DFT results

Within r2SCAN, the (100) facet of strontium niobium oxide (SrNb8O14) (Pbam) (terminated by 3 O (out of 4 O), with O (out of 4 O), 4 Nb, SrO6, 4 Nb, 4 O and 4 O beneath, from the bulk band edges) is found to have a valence band maximum below the vacuum level of 5.7 eV.
Within HSE06+D3(BJ), a sheet of Hf2Zr2S7Se (Cm) (2 layers) is found to have a valence band maximum below the vacuum level of 6.8 eV.